Compound & Space group & Case & Method & Electronic heat capacity coefficient γ [mJ/(mol K²)] \\
\hline
Ta2Nb2S7Se & P3m1 & - & PBEsol+DMFT & 19.84 \\
TiTa$_{2}$VC$_{3}$ & R3m, No. 160 & - & PBEsol+DMFT & 14.273 \\
Co$_{3}$Si & Pm$\bar{3}$m, No. 221 & - & PBEsol+DMFT & 31.640 \\
Nb$_{2}$FeGa$_{3}$ (10$\bar{1}$0) & P6$_{3}$/mmc, No. 194 & film thickness 13.1 Å & PBEsol+DMFT & 18.000 \\
FeAlGe & P4/nmm, No. 129 & - & PBEsol+DMFT & 5.013 \\
W$_{2}$Co$_{3}$Cu & R$\bar{3}$m, No. 166 & - & PBEsol+DMFT & 30.348 \\
CrFeGe2 & Fm-3m & - & PBEsol+DMFT & 38.636 \\
Pb2RuTaO6 & P4/mmm & at 5 GPa & PBEsol+DMFT & 23.39 \\
HfCoV2Ge2 & I4mm & - & PBEsol+DMFT & 20.904 \\
Nb$_{3}$RhCo$_{4}$Ir$_{4}$ & P2/m, No. 10 & - & PBEsol+DMFT & 23.66 \\
Nb$_{2}$GaP & R$\bar{3}$m, No. 166 & - & PBEsol+DMFT & 6.964 \\
ordered Ta$_{0.5}$Nb$_{0.5}$N & Pbcm, No. 57 & SL with (m, n) = (2, 2) & PBEsol+DMFT & 1.022 \\